Simulation summary

We ran r2SCAN on amorphous Ni55Zr26N10W9 (remark: a learned potential made the glass; not converged) and found that its Seebeck coefficient at 300 K is -0.4 μV/K.

When a-Ti53Cu15Si32 is calculated with r2SCAN (remark: a learned potential made the glass; not converged), the Seebeck coefficient at 300 K is 2.4 μV/K.